tetragonal Nb₈W [I4/mmm, #139]
functional: r²SCAN
formation energy relative to the convex hull: 6 meV/atom
cohesive energy Ec: 6.61 eV atom⁻¹
DOS at EF: 1.23 per eV per atom
γ_bare: 26.19 mJ/(mol K²)
density: 9.63 g/cm3
formation energy with SOC: -0.003 eV atom⁻¹